Task: estimate the r²SCAN result for Mo3Er (Pmc21, #26) (remark: 4f moments left out).
Answer: total magnetic moment per formula unit 0.09 μB

Task: estimate the r²SCAN+rVV10 result for SrPtBr6 (R-3m).
Answer: total magnetic moment per formula unit 0.00 μB

Task: estimate the r²SCAN result for Au2PdLiO4 (P42/mmc, #131).
Answer: total magnetic moment per formula unit 0.00 μB

Q: What does r²SCAN give for Cr3KO8 (P-3m1, #164)?
A: The total magnetic moment per formula unit is 0.00 μB.

Q: What does r²SCAN give for Ti8CO4 (P-4m2, #115)?
A: The total magnetic moment per formula unit is 0.00 μB.

Q: What does PBEsol+SOC give for Co2GdB2 (I4/mmm, #139)?
A: The total magnetic moment per formula unit is 6.96 μB.

Task: estimate the r²SCAN+U result for MoP2O7 (C2).
Answer: total magnetic moment per formula unit 0.00 μB

Task: estimate the PBEsol result for LiFe2B2 (I4/mmm).
Answer: total magnetic moment per formula unit 0.00 μB

Q: What does HSE06 give for calcium stannate (R-3, #148)?
A: The total magnetic moment per formula unit is 0.00 μB.

Task: estimate the r²SCAN result for Sn5As6 (C2/m, #12).
Answer: total magnetic moment per formula unit 0.00 μB

Task: estimate the HSE06 result for Mg4Ni3Ga2O10 (C2).
Answer: total magnetic moment per formula unit 0.00 μB

Q: What does r²SCAN give for PtBa2H2S (P-6m2, #187)?
A: The total magnetic moment per formula unit is 0.00 μB.